Computed values

At the r2SCAN level, Ga (Cmcm) shows a volume of the conventional unit cell of 160.2 Å³ and a number of atoms in the cell of 8.